## hexagonal SnNaN (P6_3mc)
DFT-r2SCAN results
Miller's rule coefficient Δ: 0.039 pm/V